First-principles data

Al4 As1 P3 (P-43m); MACE-MPA-0+D3(BJ) (machine-learned potential); cell volume V 165.8 Å³; number of atoms in the cell 8; volume per atom 20.73 Å³
Al1 Sb1 Te1 Zn1 (Pmn21); r2SCAN+rVV10; cell volume (8 atoms) 229.3 Å³
As1 Au1 Na2 (Cmcm); r2SCAN+rVV10; volume of the unit cell (16 atoms) 349.1 Å³; volume per atom 21.82 Å³
Ga2 Ir2 Sn1 (P-3m1); hybrid DFT (HSE06); unit cell volume (5 atoms) 85.67 Å³
33R-silicon carbide; PET-MAD-S 1.6 (machine-learned potential); conventional cell volume (hexagonal axes) 683.3 Å³; number of formula units Z 33; volume per atom 10.35 Å³
cubic tin dioxide (Pa-3); vdW-DF3-opt1; unit cell volume 134.8 Å³; number of atoms in the cell 12
HgCdI4 (cadmium tetraiodomercurate) (P-4m2); r2SCAN+rVV10; conventional cell volume 242.7 Å³; number of atoms in the cell 6
Ge2 Si1 Sn3 (Imm2); DFT (PBEsol); cell volume 335.2 Å³; number of atoms in the cell 12
Ga2 S5 Sr2 (P-3m1); rev-vdW-DF2; cell volume V (Z = 1) 222.6 Å³
Pt1 Se1 (P42/mmc); vdW-DF3-opt1; unit cell volume 86.06 Å³; number of atoms in the cell 4; volume per atom 21.52 Å³
HgZn4S4Te (R3m); PET-MAD-S 1.6+D3(BJ) (machine-learned potential); volume of the unit cell (hexagonal axes) 663.4 Å³; number of formula units Z 3; volume per atom 22.11 Å³
Rb1 Rh1 Te2 (P-3m1); DFT (PBEsol); unit-cell volume 115.2 Å³; number of atoms in the cell 4
zinc-blende mercury selenide; MACE-MPA-0+D3(BJ) (machine-learned potential); unit cell volume 237.9 Å³; number of atoms in the cell 8
Ca3 Se2 Te1 (Immm); r2SCAN+rVV10; unit-cell volume (12 atoms) 334.1 Å³
face-centered cubic gold; LAK; volume of the unit cell 77.01 Å³; number of atoms in the cell 4
Bi2 Se5 Sn2 (P-3m1); r2SCAN+rVV10; unit-cell volume (Z = 1) 252.9 Å³
Ag2 Cs1 F7 (Cmce); DFT (r2SCAN); unit-cell volume (Z = 4) 654.8 Å³
Au1 Cr2 Li1 O4 (Cm); r2SCAN+U; cell volume (Z = 4) 335.0 Å³
FeReF7 (P-1); HSE06+D3; cell volume (18 atoms) 247.9 Å³; volume per atom 13.77 Å³
Ge1 Se3 Tl1 (R-3c); DFT (r2SCAN); volume of the conventional unit cell (hexagonal axes) 945.9 Å³; number of atoms in the cell 30
Cd1 Hg1 Te2 (R3m); BLYP; cell volume (hexagonal axes) 936.0 Å³; number of formula units Z 6
Al1 Cu7 Zn2 (Cmmm); DFT (r2SCAN); volume of the conventional unit cell (Z = 2) 241.6 Å³
Al1 Ga4 Lu1 P6 (P3m1); DFT (PBEsol); unit-cell volume 256.6 Å³; number of atoms in the cell 12
O2 Rb1 Sc1 (I-42d); SevenNet-0 (machine-learned potential); unit cell volume (Z = 4) 317.8 Å³; volume per atom 19.86 Å³